crystal & symmetry & functional & ΔE$_{hull}$ [meV atom⁻¹] & cohesive energy of the solid [eV atom⁻¹] & electronic density of states at the Fermi level N(E$_{F}$) [per eV per atom] & band-structure Sommerfeld coefficient γ$_{band}$ [mJ/(mol K²)] & density [g/cm³] \\
\hline
Sc$_{2}$TiNiCu$_{2}$Al$_{3}$ & Amm2 & r²SCAN & 22 & 4.50 & 0.49 & 10.44 & 4.80 \\